First-principles data

We ran PBE on AuGeAs (#198) and found that its cell volume V (Z = 4) is 243.5 Å³.
When Sr3C4Te (#12) is calculated with r2SCAN, the volume of the unit cell is 378.4 Å³ and the number of formula units Z is 2.